Simulation summary

Task: estimate the r²SCAN result for Au3Ho3Sb4 (space group I-43d) (remark: 4f levels left out).
Answer: convex hull distance ΔE_hull 0.0 meV atom⁻¹, theoretical density 10.92 g/cm^3 and heat of formation with spin-orbit effects included -0.916 eV atom⁻¹